| Crystal | Symmetry | Case | Functional | Remark | Result |
|---|---|---|---|---|---|
| U2O3Br4 | #12 | - | r2SCAN+rVV10 | - | electron mass (along c) 3.1 m_e; electron mass (normal to the bc plane) 42 m_e |
| Ti6VSb | #38 | - | r2SCAN | - | energy of formation -0.17 eV/atom |
| 1T-SnSeS | - | hydrogen interstitial defect (H_i) | HSE06 | further charges may be stable | transition level above valence band (+1/0) 1.60 eV; transition level below conduction band (+1/0) 0.03 eV |
| BaS6 | Pbca | neutral Ba vacancy, Ba-rich | r2SCAN+rVV10 | - | defect formation energy 6.34 eV |
| SbAsO4 | #14 | - | r2SCAN | - | quadrupole coupling size (As) 79.4 MHz; highest NQR line (As) 40.2 MHz |
| Mo3Cr2MnB4 | Amm2 | - | r2SCAN | - | shear modulus 197 GPa; Young's modulus 475 GPa |
| Sr3AsBi(100) surface | #59 | t_film = 4.8 Å | r2SCAN+SOC | - | surface ionization energy 2.80 eV |
| Ge3Sb4Se9S3 | #161 | - | r2SCAN | - | energy of formation -0.26 eV/atom |